compound & symmetry & system & theory & remark & result \\
\hline
Li2AlBS4 & I-4 & - & DFT-PBEsol & - & low-frequency dielectric constant 7.5 \\
YScAs₂O₈ & #119 & - & r2SCAN shifted to the HSE06 gap & - & static index of refraction (electronic only) 1.84; ε_∞ 3.39; refractive index n (λ = 589 nm) 1.86; long-wavelength refractive-index anisotropy 0.109; refractive-index anisotropy at 589 nm 0.114; Abbe value 49 \\
orthorhombic PtGe(011)/trigonal Pr₂O₃(011̄1) & - & - & r2SCAN+rVV10 & - & shortest distance across the interface 1.84 angstrom; interfacial dipole energy 1.71 eV \\
(100) IrO₂ surface & #205 & - & DFT-r2SCAN & - & γ_surf 2.14 J/m² \\
NbAsSe & Immm & - & PET-OMat-S (machine-learned potential) & - & volume per atom 19.1 Å³ per atom \\
TiCu₃Cs₂F₁₂ & #14 & - & r2SCAN+U & - & electric field gradient (EFG) V_zz at cesium nuclei -2.51 ×10²¹ V/m²; η of the EFG at Cs 0.47; magnitude of C_Q(Cs) 0.208 MHz; highest pure quadrupole resonance frequency of cesium 0.044 MHz; electric field gradient (EFG) V_zz at titanium nuclei 0.80 ×10²¹ V/m²; η of the EFG at Ti 0.30 \\
Zr3Cu4Si2 on Ge(110) & - & - & r2SCAN with HSE06 band edges & this method failed its lab check & φ_Bn 0.50 eV; φ_Bp 0.15 eV \\
CdHgS2 & P4/nmm & 4 + 4 superlattice & DFT-r2SCAN & - & calculated density 7.532 g/cm³; mean nearest-neighbor separation 2.729 angstrom; lattice parameter a 3.862 angstrom; c 22.30 angstrom; average distance d_avg from Cd to the 6 nearest atoms 2.733 angstrom; average distance d_avg from Hg to the 6 nearest atoms 2.767 angstrom \\
CuNi₃Nb₂ & #194 & - & DFT-r2SCAN & - & magnitude of C_Q(Ni) 3.58 MHz; highest pure quadrupole resonance frequency of nickel 1.81 MHz; electric field gradient (EFG) V_zz at copper nuclei -2.87 ×10²¹ V/m²; η of the EFG at Cu 0.00; magnitude of C_Q(Cu) 15.3 MHz; highest pure quadrupole resonance frequency of copper 7.65 MHz \\
In₀.₇₅Ga₀.₂₅As₀.₄₃₇₅P₀.₅₆₂₅/Al₀.₅In₀.₅As heterojunction grown on InP(001) & - & - & HSE06+SOC & - & barrier height for electrons going from In0.75Ga0.25As0.4375P0.5625 to Al0.5In0.5As 0.370 eV; barrier height for holes going from In0.75Ga0.25As0.4375P0.5625 to Al0.5In0.5As 0.0602 eV; calculated energy gap of In₀.₇₅Ga₀.₂₅As₀.₄₃₇₅P₀.₅₆₂₅ 0.999 eV; calculated energy gap of Al0.5In0.5As 1.43 eV \\
Ga₄Rh₅Mo & #123 & - & PET-OMAD-S (machine-learned potential) & - & formation energy -0.60 eV/atom \\
MgCdI4 & R-3m & - & r2SCAN+rVV10 & - & ΔE_hull 2 meV/atom; E_coh 2.46 eV/atom; calculated density 5.08 g/cm³; formation energy E_f calculated with spin–orbit coupling (SOC) -0.949 eV/atom \\
Mg3WO6 & R-3 & Sm on Mg's site & r2SCAN with HSE06 band edges & further charges may be stable & number of unpaired non-4f electrons (q = +1) 0.00; number of unpaired non-4f electrons (q = 0) 1 \\
InBi₂AgS₅ & #36 & Sr substitutional on Ag, under the most favorable growth conditions for the defect & r2SCAN with HSE06 band edges & - & formation energy with the Fermi level at midgap 1.17 eV \\
Ca6ZnGa5 & Cmmm & - & DFT-r2SCAN & - & G-modulus 29.6 GPa; Young's modulus (Y) 71.8 GPa; Poisson's ratio ν 0.21; calculated density 3.73 g/cm³; K 41.5 GPa; elastic anisotropy index Aᵁ 1.4 \\
SnAuSm & #186 & - & DFT-r2SCAN & - & vib. free energy (50 K) 18 meV/atom; vib. free energy (100 K) 10 meV/atom; vib. free energy (200 K) -19 meV/atom; vib. free energy (298 K) -60 meV/atom; vib. free energy (600 K) -231 meV/atom; vib. free energy (1000 K) -517 meV/atom \\
HfLi₂Rb₂O₄ & #12 & - & r2SCAN shifted to the HSE06 gap & - & static index of refraction (electronic only) 1.80; ε_∞ 3.24; refractive index n (λ = 589 nm) 1.83; long-wavelength refractive-index anisotropy 0.047; refractive-index anisotropy at 589 nm 0.050; Abbe value 46 \\
Zn₃CdO₄ & #31 & Li substitutional on Zn, 4b position, fractional coordinates 0.25, 0.34, 0.5, optimal growth conditions for forming the defect & r2SCAN with HSE06 band edges & - & formation energy E_f of the defect with charge +1 for a Fermi level at the top of the valence band 2.08 eV; formation energy E_f of the defect with charge 0 for a Fermi level at the top of the valence band 1.90 eV; formation energy E_f of the defect with charge -1 for a Fermi level at the top of the valence band 2.04 eV \\
SrYAl3O7 & Cmm2 & - & DFT-r2SCAN & - & refractive index for polarisation parallel to the a-axis 1.762; refractive index n_b (E ∥ b) 1.734; refractive index for polarisation parallel to the c-axis 1.742 \\
HfCrCuS₄ & #74 & - & DFT-r2SCAN & - & electric field gradient (EFG) V_zz at copper nuclei -2.11 ×10²¹ V/m²; η of the EFG at Cu 0.78; magnitude of C_Q(Cu) 11.2 MHz; highest pure quadrupole resonance frequency of copper 6.15 MHz; electric field gradient (EFG) V_zz at chromium nuclei -1.15 ×10²¹ V/m²; η of the EFG at Cr 0.74 \\
Sc4Au3Ge & R-3m & - & DFT-r2SCAN & - & Sc-3d N(E_F) per eV per Sc atom 0.66; Au-5d N(E_F) per eV per Au atom 0.074; Ge-4s N(E_F) per eV per Ge atom 0.015; Ge-4p N(E_F) per eV per Ge atom 0.23 \\
Sr3AgSbO6 & R-3c & - & DFT-r2SCAN & - & phonon cut-off frequency ν_max 633 cm-1; first moment of the normalized phonon density of states 274 cm-1; first-moment Debye temperature 525 K; largest phonon band gap 24 cm-1; phonon zero-point energy E_ZP 50.9 meV/atom; specific heat at constant volume at 298 K 0.392 J/g·K \\
ZnBeGe2N4 & I-4 & at 600 K & DFT-r2SCAN & - & cubic anharmonic force as a percentage of the harmonic force at classical thermal displacements 18; percent of heat-carrying phonon scattering due to four-phonon processes 5; percentage of κ_lat carried by phonon coherences 1 \\
(112̄0) Mg₁₇Ba₂ surface & #166 & terminated by a half layer of Mg, with Mg beneath and, on the other side, terminated by a half layer of Mg, with Ba₂Mg₅ beneath & DFT-r2SCAN & - & γ_avg 0.74 J/m²; average of the principal surface stresses (mean of both faces, tension positive) 0.3 N/m \\